DFT results

KInSiGeO6 [C2] by MACE-MPA-0 (machine-learned potential) → arithmetic mean of the Voigt and Reuss shear moduli 48.83 GPa, Hill-averaged Young's modulus 123.8 GPa, highest Γ-point phonon frequency of the simulation cell 940.3 cm^-1, energy relative to the composition-weighted average of KInGe2O6 and KInSi2O6 in their C2/c forms 4.036 meV atom⁻¹, polycrystalline Poisson's ratio ν (Hill average) 0.268, longitudinal wave speed cL in a polycrystal 5.957 km s⁻¹
La4NiO8 [Cmmm], holes by r2SCAN+U + spin-orbit coupling (remark: The undoped crystal's own electrons and holes change the coefficient by 10 μV/K or more up to 10¹⁹ per cm³ at 900 K, and the second set's often at heavier doping and lower temperature too. Those values hang on the gap, and on giving electrons and holes the same relaxation time. HSE06 gives these bands a gap of 2.18 eV) → thermoelectric power (TEP) at 600 K with doping of 1e+18 per cubic centimetre 790 μV/K, thermoelectric power (TEP) at 600 K with doping of 1e+19 per cubic centimetre 594 μV/K, thermoelectric power (TEP) at 600 K with doping of 1e+20 per cubic centimetre 395 μV/K, thermoelectric power (TEP) at 600 K with doping of 1e+21 per cubic centimetre 195 μV/K